First-principles data

Within r2SCAN+rVV10, Nb2PtS6 (C2/m) is found to have an imaginary part of the dielectric constant due to interband transitions at 0.5 eV of 3.5, an imaginary part of the dielectric constant due to interband transitions at 0.75 eV of 3.5, an imaginary part of the dielectric constant due to interband transitions at 1 eV of 2.1, an imaginary part of the dielectric constant due to interband transitions at 1.25 eV of 2.6, an imaginary part of the dielectric constant due to interband transitions at 1.5 eV of 4.4 and an imaginary part of the dielectric constant due to interband transitions at 2 eV of 5.5.

LiBaYTe3 (Cmcm) was studied in r2SCAN+rVV10, where its heat of formation equals -1.75 eV per atom.